crystal & symmetry & functional & result \\
\hline
Bi2Ge4O11 & P42/m & r²SCAN & cell volume V 611.0 Å³; number of formula units Z 2 \\
V$_{2}$NiSi$_{2}$ & P4/mbm, no. 127 & DFT-LDA & cell volume V (10 atoms) 120.7 Å³ \\
V$_{2}$OsP$_{2}$ & Pnnm, no. 58 & GGA-PBE & cell volume V 262.8 Å³; number of formula units Z 4 \\
Sr$_{2}$AgGa & Amm2, no. 38 & HSE & cell volume V (8 atoms) 261.3 Å³; volume per atom 32.67 Å³ \\
ScIn3 & Fm-3m & BEEF-vdW & cell volume V (Z = 4) 412.5 Å³ \\
Ba$_{3}$CaSe$_{4}$ & Cmmm, no. 65 & SCAN+rVV10 & cell volume V 537.8 Å³; number of formula units Z 2 \\
CoTaTe$_{2}$ & P2$_{1}$/c, no. 14 & r²SCAN & cell volume V 384.3 Å³; number of atoms in the cell 16; volume per atom 24.02 Å³ \\
Nb$_{3}$Mo$_{13}$ & Amm2, no. 38 & MACE-MPA-0 (machine-learned potential) & cell volume V (32 atoms) 515.7 Å³; volume per atom 16.11 Å³ \\